Calculations on TcPaGe [Pnma, No. 62] with isotropic Eliashberg theory in PBEsol yield a T_c (isotropic Migdal–Eliashberg) of 0.2 K.